Calculations on Mg₃O₆W (space group Ia-3) with r²SCAN yield a total magnetic moment per formula unit of 0.00 μB.

With r²SCAN, we obtain for O₁₉Ru₆Tl₄ (space group R3) a magnetic moment of 0.17 μB per formula unit.

With DFT-LDA, we obtain for RbCuAlN2 (space group P-4m2) (remark: another spin order may be lower) a total magnetization of 0.78 μB per formula unit.

With r2SCAN+rVV10, we obtain for In₂SiTe₅ (space group P2₁) a magnetic moment per formula unit of 0.00 μB.

With r2SCAN+rVV10, we obtain for Ag₅BiCl₁₂ (space group P-1) a total magnetic moment per formula unit of 0.00 μB.

With revTPSS, we obtain for PdNi (space group R-3m) a total spin moment of 1.01 μB/formula unit.

With DFT-LDA, we obtain for potassium tetrafluoromanganate(II) (K₂MnF₄) (space group Fmmm) a net magnetic moment per f.u. of 0.00 μB.

With r²SCAN, we obtain for Al₃Ca₆N₁₈Si₈ (space group P1) a net moment per formula unit of 1.00 μB.

With r2SCAN+rVV10, we obtain for stannite CdCu₂GeTe₄ a total magnetic moment of 0.00 μB/formula unit.

Calculations on LaSn (space group Cmcm) with r²SCAN (remark: the magnetic order is undecided) yield a net moment per formula unit of 0.11 μB.

With WC, we obtain for C₂CrTa (space group R-3m) (remark: another spin order may be lower) a magnetic moment per formula unit of 1.58 μB.

Calculations on IInLi (space group C2/m) with r2SCAN+rVV10 yield a magnetic moment per formula unit of 0.00 μB.

Calculations on RbAlSi7P2 (space group P21/m) with HSE yield a magnetic moment of 0.00 μB per formula unit.

With r²SCAN, we obtain for B₄MgO₁₂Ta₂ (space group P-1) a net magnetic moment of 0.00 μB/formula unit.

With r2SCAN+U+rVV10, we obtain for F₄SnV (space group C2/m) (remark: the magnetic order is undecided) a magnetic moment per formula unit of 2.29 μB.

Calculations on BiMnO₃ (space group Pm-3m) with r2SCAN+rVV10 (remark: another spin order may be lower) yield a magnetic moment per formula unit of 3.83 μB.

With r²SCAN, we obtain for Nb₂O₉Ra₃Yb (space group P-3m1) a magnetic moment per formula unit of 0.02 μB.

Calculations on FeMo₂O₈Tl (space group P-3) with r2SCAN+U+rVV10 yield a magnetic moment of 0.00 μB per formula unit.

Calculations on CaK₄S₆Si₂ (space group C2) with HSE yield a net magnetic moment of 0.00 μB/formula unit.

With r2SCAN+rVV10, we obtain for C₉GeSi₈ (space group I-4m2) a total magnetization of 0.00 μB per formula unit.

Calculations on MoO₄₈SnSr₂₃W₇ (space group P-1) with r2SCANh yield a total magnetic moment per formula unit of 0.00 μB.

With DFT-LDA, we obtain for Cl₆Cs₂KV (space group Fm-3m) (remark: another spin order may be lower) a net moment of 2.0 μB/formula unit.

With r²SCAN, we obtain for Ni₂PrPt₃ (space group P6/mmm) (remark: 4f moments left out; the magnetic order is undecided) a total magnetic moment per formula unit of 0.00 μB.

Calculations on HfO₈TaTi₂ (space group Cmmm) with GGA-PBE (remark: another spin order may be lower) yield a net magnetic moment of 0.97 μB per formula unit.

With r2SCAN+rVV10, we obtain for AuLiNa₂Te₂ (space group Ibam) a total spin moment per formula unit of 0.00 μB.

With r2SCAN+rVV10, we obtain for MgMo₃S₄ (space group P-1) a magnetic moment of 0.00 μB per formula unit.

With r²SCAN, we obtain for CdCN2 (space group I-42d) a magnetic moment per formula unit of 0.00 μB.

Calculations on VWO4 (space group C2/m) with r²SCAN yield a total magnetic moment of 2.00 μB/formula unit.

With r2SCAN+rVV10, we obtain for As₅In₃Rb₆ (space group Cmce) a total magnetic moment per formula unit of 0.00 μB.

With r2SCANh, we obtain for AgPS (space group Pnma) a net magnetic moment per f.u. of 0.00 μB.

Calculations on Sc3N2 (space group C2/m) with r²SCAN yield a total magnetic moment of 0.00 μB per formula unit.

Calculations on C₃ScZr₃ (space group Cm) with r2SCAN+rVV10 yield a magnetic moment of 0.00 μB/formula unit.